Simulation summary

* spinel Al2Se4Zn: DFT (r2SCAN) bulk/shear modulus ratio 1.93, speed of longitudinal sound waves 5.13 km s⁻¹, transverse sound velocity 2.84 km s⁻¹, Debye velocity 3.16 km s⁻¹, Debye temperature 340 K, κ_min 0.78 W m⁻¹ K⁻¹
* AsIn3S3 (Cm): r2SCAN+rVV10 bulk/shear modulus ratio 2.12, speed of longitudinal sound waves 3.42 km s⁻¹, transverse sound velocity 1.84 km s⁻¹, Debye velocity 2.06 km s⁻¹, Debye temperature 203 K, κ_min 0.44 W m⁻¹ K⁻¹
* Al2Cu5Fe (P4/mmm): DFT (r2SCAN) (remark: metallic, and in good metals electrons carry most of the heat) bulk/shear modulus ratio 2.85, speed of longitudinal sound waves 5.44 km s⁻¹, transverse sound velocity 2.66 km s⁻¹, Debye velocity 2.99 km s⁻¹, Debye temperature 387 K, κ_min 1.1 W m⁻¹ K⁻¹
* La10Sn3Te3 (P-62m): DFT (r2SCAN) (remark: metallic, and in good metals electrons carry most of the heat) bulk/shear modulus ratio 1.87, speed of longitudinal sound waves 3.68 km s⁻¹, transverse sound velocity 2.06 km s⁻¹, Debye velocity 2.29 km s⁻¹, Debye temperature 212 K, κ_min 0.42 W m⁻¹ K⁻¹
* CuIr3La2P4 (P-4m2): DFT (r2SCAN) (remark: metallic, and in good metals electrons carry most of the heat) bulk/shear modulus ratio 2.37, speed of longitudinal sound waves 5.01 km s⁻¹, transverse sound velocity 2.60 km s⁻¹, Debye velocity 2.91 km s⁻¹, Debye temperature 336 K, κ_min 0.86 W m⁻¹ K⁻¹
* AgNi6S8 (R-3): DFT (r2SCAN) (remark: metallic, and in good metals electrons carry most of the heat) bulk/shear modulus ratio 2.84, speed of longitudinal sound waves 4.22 km s⁻¹, transverse sound velocity 2.07 km s⁻¹, Debye velocity 2.32 km s⁻¹, Debye temperature 273 K, κ_min 0.73 W m⁻¹ K⁻¹
* In2PtSr8 (C2/m): DFT (r2SCAN) (remark: metallic, and in good metals electrons carry most of the heat) bulk/shear modulus ratio 1.96, speed of longitudinal sound waves 2.85 km s⁻¹, transverse sound velocity 1.57 km s⁻¹, Debye velocity 1.75 km s⁻¹, Debye temperature 154 K, κ_min 0.29 W m⁻¹ K⁻¹
* CoInSc (Pnma): DFT (r2SCAN) (remark: metallic, and in good metals electrons carry most of the heat) bulk/shear modulus ratio 1.93, speed of longitudinal sound waves 4.74 km s⁻¹, transverse sound velocity 2.62 km s⁻¹, Debye velocity 2.92 km s⁻¹, Debye temperature 330 K, κ_min 0.80 W m⁻¹ K⁻¹
* Al2MgSc4Zn (R-3m): DFT (r2SCAN) (remark: metallic, and in good metals electrons carry most of the heat) bulk/shear modulus ratio 1.49, speed of longitudinal sound waves 6.45 km s⁻¹, transverse sound velocity 3.84 km s⁻¹, Debye velocity 4.25 km s⁻¹, Debye temperature 467 K, κ_min 1.1 W m⁻¹ K⁻¹
* Co6FePt (C2/m): DFT (r2SCAN) (remark: metallic, and in good metals electrons carry most of the heat) bulk/shear modulus ratio 2.68, speed of longitudinal sound waves 5.31 km s⁻¹, transverse sound velocity 2.65 km s⁻¹, Debye velocity 2.97 km s⁻¹, Debye temperature 391 K, κ_min 1.1 W m⁻¹ K⁻¹
* O3SeZn (P21/c): DFT (r2SCAN) bulk/shear modulus ratio 2.21, speed of longitudinal sound waves 4.22 km s⁻¹, transverse sound velocity 2.24 km s⁻¹, Debye velocity 2.50 km s⁻¹, Debye temperature 307 K, κ_min 0.82 W m⁻¹ K⁻¹
* PbTe3 (I4/mmm): r2SCAN+rVV10 (remark: metallic, and in good metals electrons carry most of the heat) bulk/shear modulus ratio 3.36, speed of longitudinal sound waves 3.04 km s⁻¹, transverse sound velocity 1.40 km s⁻¹, Debye velocity 1.58 km s⁻¹, Debye temperature 147 K, κ_min 0.32 W m⁻¹ K⁻¹
* CoGaNiSc2 (Imm2): DFT (r2SCAN) (remark: metallic, and in good metals electrons carry most of the heat) bulk/shear modulus ratio 2.48, speed of longitudinal sound waves 5.49 km s⁻¹, transverse sound velocity 2.81 km s⁻¹, Debye velocity 3.15 km s⁻¹, Debye temperature 375 K, κ_min 0.99 W m⁻¹ K⁻¹
* B4GaNa3O9 (P21/m): DFT (r2SCAN) bulk/shear modulus ratio 1.83, speed of longitudinal sound waves 6.02 km s⁻¹, transverse sound velocity 3.38 km s⁻¹, Debye velocity 3.76 km s⁻¹, Debye temperature 509 K, κ_min 1.5 W m⁻¹ K⁻¹
* BaLaCuTe3 (Pnma): r2SCAN+rVV10 bulk/shear modulus ratio 1.91, speed of longitudinal sound waves 3.23 km s⁻¹, transverse sound velocity 1.79 km s⁻¹, Debye velocity 2.00 km s⁻¹, Debye temperature 185 K, κ_min 0.37 W m⁻¹ K⁻¹
* InRh2Ti2 (P4/mbm): DFT (r2SCAN) (remark: metallic, and in good metals electrons carry most of the heat) bulk/shear modulus ratio 3.03, speed of longitudinal sound waves 5.29 km s⁻¹, transverse sound velocity 2.53 km s⁻¹, Debye velocity 2.85 km s⁻¹, Debye temperature 335 K, κ_min 0.90 W m⁻¹ K⁻¹